Calculated properties

Calculations on orthorhombic AlB$_{2}$N$_{3}$ [No. 36] (+3% biaxial strain in the (001) plane) with DFT (r2SCAN) yield a largest B–ligand distance in the first coordination shell of 1.683 angstrom and a strain perpendicular to the (001) plane of -1.656 %.